Simulation summary

| Crystal | Space group | Case | Functional | Result |
|---|---|---|---|---|
| LiGaSe2 | P212121, No. 19 | - | r2SCAN+rVV10 | net magnetization 0.00 μB/atom |
| In5Al3N4As4 | R3m, No. 160 | - | MS-B86bl | average DOS within approximately ±0.4 eV of the Fermi level 0.071 states/eV per atom |
| grossular (Ca3Al2Si3O12) | - | titanium at the aluminum position | r2SCAN with HSE06 band edges | E_ZPL (hole capture, initial charge 0) 4.06 eV; Franck-Condon shift dFC for capture of a hole by a center of charge 0 1.02 eV; average phonon energy for hole capture in charge state 0 96 meV; Huang–Rhys factor (lower bound) for hole capture in the 0 charge state 10.6; crossing-point barrier for nonradiative multiphonon hole capture by the center in charge state 0 2.25 eV; peak photon energy emitted if hole capture by the 0 charge state is radiative 3.04 eV |
| ScGe | Cmcm, No. 63 | - | r2SCAN meta-GGA | ε2 at 3 eV excluding the intraband (Drude) term 15; ε2 at 5 eV excluding the intraband (Drude) term 12 |
| CaPdAgZn | R3m, No. 160 | - | r2SCAN meta-GGA | orbital-resolved DOS at EF for Ca 3d (eV⁻¹ per Ca atom) 0.37; orbital-resolved DOS at EF for Pd 4d (eV⁻¹ per Pd atom) 0.14; orbital-resolved DOS at EF for Ag 4d (eV⁻¹ per Ag atom) 0.031; orbital-resolved DOS at EF for Zn 3d (eV⁻¹ per Zn atom) 0.008 |
| FrK4I5 | Immm, No. 71 | - | r2SCAN + SOC | VB spin splitting 0.00 meV; VB spin-splitting coefficient α 0.00 eV Å; spin-splitting energy ΔE (CB) 0.00 meV; spin-splitting coefficient α for conduction electrons 0.00 eV Å |
| Cu6Au5Ga | Cmmm, No. 65 | - | r2SCAN meta-GGA | Cu 3d orbital occupancy per atom 9.8; normalized first moment of the occupied Cu 3d projected density of states about EF -2.73 eV; Au 5d orbital occupancy per atom 9.7; normalized first moment of the occupied Au 5d projected density of states about EF -4.98 eV; Ga 4s orbital occupancy per atom 1.4; normalized first moment of the occupied Ga 4s projected density of states about EF -6.94 eV |
| beta-KCeF4 | - | - | r2SCAN+U | shear modulus of elasticity 28.1 GPa; E-modulus 73.1 GPa; negative ratio of transverse to axial strain 0.30; ρ 4.56 g/cm³; bulk modulus of elasticity 60.1 GPa; universal anisotropy index A^U 0.34 |